compound; space group; method; result
orthorhombic Ni2C; Pnnm; r²SCAN; "volume of the unit cell 56.01 Å³; number of formula units Z 2; volume per atom 9.335 Å³"
Rh6PtCu; C2/m; r²SCAN; volume of the unit cell (Z = 2) 219.0 Å³
rhombohedral BaAu4Sb2; R-3m; r²SCAN; "volume of the unit cell (hexagonal axes, 21 atoms) 519.3 Å³; volume per atom 24.73 Å³"
cubic Ba2MgH6; Fm-3m; r2SCAN+D3(BJ); "volume of the unit cell 518.0 Å³; number of atoms in the cell 36"
tetragonal NdNiB; P4/nmm; r2SCAN+rVV10; "volume of the unit cell 102.4 Å³; number of atoms in the cell 6"
orthorhombic HfTaNb2C4; Cmmm; MS0; "volume of the unit cell 181.9 Å³; number of atoms in the cell 16; volume per atom 11.37 Å³"
orthorhombic Zr4CN; Cmmm; GGA-PBEsol; "volume of the unit cell (Z = 2) 194.0 Å³; volume per atom 16.17 Å³"
monoclinic Na2ScSbS4; P2/m; GGA-PBEsol; "volume of the unit cell 168.4 Å³; number of formula units Z 1"